Tl11Nb8Se16 (No. 160) by r²SCAN+rVV10 => exfoliation energy per unit area 34.7 meV/Å^2, E_exf (no vdW term) 18.6 meV/Å^2
CmSeI (Pmmn) by r²SCAN+rVV10 => exfoliation energy per unit area 12.2 meV/Å^2, exfoliation energy E_exf 51 meV/atom, depth of the monolayer valence band maximum below the vacuum level 6.53 eV